ScCuZnP2 (P3m1, No. 156) / HSE / unit cell volume (Z = 1) 82.25 Å³
CuHgO2 (P3m1, No. 156) / MACE-MPA-0 (machine-learned potential) / unit cell volume (Z = 1) 58.09 Å³
MnFeGe (P63/mmc, No. 194) / MACE-MPA-0 (machine-learned potential) / unit cell volume 74.80 Å³ / number of atoms in the cell 6 / volume per atom 12.47 Å³
HfCoSi (Pnma, No. 62) / r²SCAN / unit cell volume 172.0 Å³ / number of atoms in the cell 12 / volume per atom 14.33 Å³
NaSn3 (Pm-3m) / GGA-PBEsol / unit cell volume (Z = 1) 102.4 Å³
wurtzite InN / SCAN / unit cell volume 61.85 Å³ / number of formula units Z 2
CdSnO3 (C2/m, No. 12) / DFT-LDA / unit cell volume (20 atoms) 268.2 Å³ / volume per atom 13.41 Å³
1T'''-MoS2 / r2SCAN+rVV10 / unit cell volume (Z = 3) 166.4 Å³
Ir2CuAl4 (R-3m, No. 166) / r²SCAN / unit cell volume (hexagonal axes, 21 atoms) 306.7 Å³
F (I4/m, No. 87) / vdW-DF-cx / unit cell volume 252.9 Å³ / number of atoms in the cell 16 / volume per atom 15.81 Å³
PdCuTi4 (P4/mmm, No. 123) / GGA-PBE / unit cell volume (Z = 1) 110.3 Å³ / volume per atom 18.39 Å³
La8Se11S (Pm, No. 6) / GGA-PBEsol / unit cell volume 536.7 Å³ / number of formula units Z 1
MnFe3 (P-6m2, No. 187) / PET-OMat-S (machine-learned potential) / unit cell volume (4 atoms) 40.84 Å³
Cr2Ga (I4/mcm, No. 140) / vdW-DF3-opt2 / unit cell volume 154.8 Å³ / number of atoms in the cell 12
In3Ga5Se5S3 (P3m1, No. 156) / HSE06+D3(BJ) / unit cell volume 386.5 Å³ / number of formula units Z 1
Al6P2NAs3 (P31m) / GFN1-xTB (tight binding) / unit cell volume (Z = 1) 235.4 Å³
KInBr2 (Cmcm) / r2SCAN+rVV10 / unit cell volume (Z = 4) 531.4 Å³
Ba3BN3 (P4/mmm, No. 123) / r²SCAN / unit cell volume (Z = 1) 147.7 Å³
PbSnO3 (Amm2, No. 38) / optB88-vdW / unit cell volume (Z = 2) 145.1 Å³
TlFeO3 (R-3c, No. 167) / GGA-PBE / unit cell volume (hexagonal axes) 340.5 Å³ / number of formula units Z 6 / volume per atom 11.35 Å³
Ag2CdSiO4 (I-4, No. 82) / r2SCANh / unit cell volume 212.0 Å³ / number of formula units Z 2
C4H5N3O2 (P1) / HSE06+D3 / unit cell volume (Z = 1) 133.8 Å³ / volume per atom 9.561 Å³
TaWRu2 (Pmmm, No. 47) / PET-OMat-S (machine-learned potential) / unit cell volume (4 atoms) 62.12 Å³ / volume per atom 15.53 Å³
Cd2SnO4 (Pbam) / r2SCAN+rVV10 / unit cell volume (14 atoms) 175.7 Å³
SrRh2O6 (P-31m, No. 162) / r2SCAN-L / unit cell volume (Z = 1) 125.4 Å³ / volume per atom 13.94 Å³
Mn13Fe3 (Amm2, No. 38) / r²SCAN / unit cell volume 431.4 Å³ / number of formula units Z 2
Hg2Be2SeTe3 (P3m1, No. 156) / r²SCAN / unit cell volume 219.3 Å³ / number of atoms in the cell 8
CaTlSeBr (R3m, No. 160) / DFT-LDA / unit cell volume (hexagonal axes) 344.8 Å³ / number of formula units Z 3 / volume per atom 28.73 Å³
Si4CSn3 (Pmm2, No. 25) / PET-MAD-S 1.6 (machine-learned potential) / unit cell volume 175.9 Å³ / number of formula units Z 1
GeBi3SbSe7 (P3m1, No. 156) / rev-vdW-DF2 / unit cell volume (Z = 1) 330.0 Å³ / volume per atom 27.50 Å³
PtNi2In (I-4m2) / r²SCAN / unit cell volume (Z = 2) 111.9 Å³ / volume per atom 13.99 Å³
β-MoSi2 / r²SCAN / unit cell volume 119.7 Å³ / number of formula units Z 3